Simulation summary

With PBEsol, we obtain for the silver cadmium aluminum telluride AgCd2AlTe4 (I-42m, No. 121) (remark: without LO-TO splitting) a highest Γ-point phonon frequency of 297 cm-1.
Calculations on Mg2SiGeSb4 (I-4, No. 82) with PBEsol (remark: without LO-TO splitting) yield a highest Γ-point phonon frequency of 329 cm-1.
With PBEsol, we obtain for lutetium niobate (LuNbO4) (I4_1/amd, No. 141) (at a pressure of 6 GPa) (remark: without LO-TO splitting) a highest Γ-point phonon frequency of 938 cm-1.
Calculations on AlB2N3 (Imm2, No. 44) (at a pressure of 8 GPa) with PBEsol (remark: without LO-TO splitting) yield a highest Γ-point phonon frequency of 974 cm-1.
With r2SCAN, we obtain for Al4NP2As (R3m, No. 160) (lattice parameters set to Ga4NP2As values) (remark: without LO-TO splitting) a highest Γ-point phonon frequency of 698 cm-1.
With PBEsol, we obtain for In5P4Sb (Cm, No. 8) (uniaxial ε_[100] = +3%, ε_⊥ = 0) (remark: without LO-TO splitting) a highest Γ-point phonon frequency of 310 cm-1.
Calculations on Sc5In4Tl (P4/mmm) with PET-OMAD-S (machine-learned potential) (remark: without LO-TO splitting) yield a highest Γ-point phonon frequency of 199 cm-1.